Calculated properties

Task: estimate the r2SCAN with HSE06 band edges result for an Al antisite on the Cu site (AlCu) in tetragonal Al₂CuAgSe₄ (I-42m) (optimal growth conditions for forming the defect) (remark: further charges may be stable).
Answer: defect formation energy ΔH_D,q (q = +2, E_F = E_V) -0.43 eV and defect formation energy ΔH_D,q (q = 0, E_F = E_V) 2.39 eV